First-principles data

* a-SiN (atomic ratio Si:N = 42.9:57.1), nitrogen interstitial: HSE06 (remark: this method missed its lab check in oxides; a learned potential made the glass; only 3 of 6 sites gave a value) standard deviation over sites of the vertical level above valence band (charge 0 to +1) 0.18 eV
* a-O-Y (40 at.% Y, balance O), silver interstitial: HSE06 (remark: this method missed its lab check; a learned potential made the glass; often inside a band) standard deviation over sites of the vertical level above valence band (charge +2 to +3) 0.07 eV, standard deviation over sites of the vertical level above valence band (charge +1 to +2) 0.22 eV
* amorphous InGaZnO4, Pt on In's site: HSE06 (remark: this method missed its lab check; a learned potential made the glass; often inside a band) standard deviation over sites of the vertical level above valence band (charge 0 to -1) 0.40 eV